Calculated properties

formula & space group & theory & result \\
\hline
MoMnAl & I4mm & TM & cell volume (Z = 2) 79.53 Å³; volume per atom 13.25 Å³ \\
α-VO(SO$_{4}$) & - & r²SCAN+U+rVV10 & cell volume 153.7 Å³; number of atoms in the cell 14 \\
PbZnO$_{2}$ & P4mm & rVV10 & cell volume (4 atoms) 66.33 Å³; volume per atom 16.58 Å³ \\
Cu3Au-type ScPt$_{3}$ & - & rev-vdW-DF2 & cell volume (Z = 1) 63.12 Å³ \\
KMnSnI$_{5}$ & C2/c & r²SCAN+U+rVV10 & cell volume (Z = 4) 1378 Å³; volume per atom 43.05 Å³ \\
NbW2S6 & Cm & rev-vdW-DF2 & cell volume (Z = 2) 327.4 Å³ \\
Hf4NiIr & I422 & r²SCAN & cell volume (Z = 2) 225.2 Å³ \\
W$_{2}$RuPt & Pmm2 & r²SCAN & cell volume (Z = 1) 59.81 Å³; volume per atom 14.95 Å³ \\